DFT results

With r2SCAN+U+rVV10, we obtain for Cl8 Mn3 Tl2 in R-3m a formation enthalpy of -1.47 eV atom⁻¹.